Calculated properties

r2SCAN with HSE06 band edges run on Tb3WO6(BO3) [P63], Be on B's site, in the growth that favours it most finished: formation energy with Fermi level at valence band top (charge +1) = 1.94 eV, formation energy with Fermi level at valence band top (charge 0) = 2.21 eV, formation energy with Fermi level at valence band top (charge -1) = 3.46 eV
DFT (r2SCAN) run on orthorhombic Y4RhPt3 [Pmm2, No. 25] finished: bulk modulus = 107 GPa
DFT (r2SCAN) run on monoclinic Cu2Nb8O21 [C2/m, No. 12], neutral copper vacancy defect, μ_Cu at the Cu-rich limit finished: unrelaxed formation energy = -0.28 eV
DFT (r2SCAN) run on cubic TiMo2Al [F-43m, No. 216], (110) slab, 11.0 Å thick finished: theoretical band gap = 0.00 eV
perturbation theory (r2SCAN) run on cubic YRhTe [F-43m, No. 216], temperature: 600, bands: hse06, carriers: holes, doping: 19 finished: electronic permittivity, as AMSET was given it = 14.8
DFT (r2SCAN) run on wurtzite BAs [P63mc, No. 186], (10-10) slab, top layer BAs, then BAs finished: surface energy = 1.25 J/m²
r2SCAN+U run on orthorhombic InMoO4 [Cmmm, No. 65] finished: mean Bader charge (In) = 2.04 e, mean Bader charge (Mo) = 2.70 e, mean Bader charge (O) = -1.18 e
EAM (force field) run on trigonal Ag2PtCu4Al3 [P3m1, No. 156] finished: elastic constant C11 = 81.64 GPa, elastic constant C12 = 120.3 GPa, elastic constant C13 = 75.10 GPa, elastic constant C33 = 133.8 GPa, elastic constant C44 = -14.11 GPa
DFT (r2SCAN) run on trigonal Li24MgZn7P4 [P3m1, No. 156], (10-10) slab (remark: perhaps lowered by a distortion) finished: surface energy = 0.68 J/m²
HSE06 + SOC run on triclinic Sr2WN3 [P-1, No. 2] finished: undoped conductivity over relaxation time (best conducting, 900 K) = 0.00045 ×10¹⁸ per Ω m s, undoped conductivity over relaxation time (second, 900 K) = 0.00036 ×10¹⁸ per Ω m s, undoped conductivity over relaxation time (third, 900 K) = 0.00031 ×10¹⁸ per Ω m s
r2SCAN with HSE06's shift run on Ge26Te56Se18 glass (at.%) (remark: a learned potential made the glass; this method failed a lab check: Tauc gap, between like materials) finished: theoretical Tauc gap = 0.727 eV
DFT (r2SCAN) run on cubic Co7Ga [Fm-3m, No. 225] finished: reflectance (450 nm) = 55 %, reflectance (550 nm) = 58 %, reflectance (633 nm) = 66 %, reflectance (650 nm) = 67 %
PET-MAD-S 1.6 (machine-learned potential) run on In5P3AsSb [Cm] finished: elastic Debye temperature = 251.6 K
SevenNet-l3i5 (machine-learned potential) run on Heusler TiPd2Al [Fm-3m, No. 225] finished: energy of formation = -0.78 eV per atom
DFT (r2SCAN) run on rhombohedral RuRhPt2 [R3m, No. 160] finished: interband ε2 (3 eV) = 15, interband ε2 (5 eV) = 4.5
DFT (r2SCAN) run on Mn5Si3-type Zr5Si3, carbon interstitial defect finished: binding energy of one added C atom = 1.82 eV, volume that one added C atom takes up = -0.5 Å³, change of the cell's net moment with one C atom added = 0.00 μB